Compound, Symmetry, System, Functional, Result
Mg3Sc4Ru, P4/mmm, "H_i^0, 32 atoms/cell", DFT (PBEsol), electronic DOS in a window of about ±0.4 eV centered on the Fermi energy 0.830 states/eV per atom
Sr2In2Bi2Sb, C2/m, -, r2SCAN+rVV10, V/N 33 Å³ per atom
Al0.25In0.75As/InP heterojunction on InP(001), -, -, HSE06 + spin-orbit coupling, conduction band discontinuity ΔE_c (positive if higher in InP) 0.122 eV; valence band discontinuity ΔE_v (positive if higher in Al0.25In0.75As) 0.400 eV; theoretical E_g(Al0.25In0.75As) 0.863 eV; theoretical E_g(InP) 1.38 eV
Cs4ZnSb2, R-3m, -, r2SCAN+rVV10, splitting of the top two valence bands 0.19 eV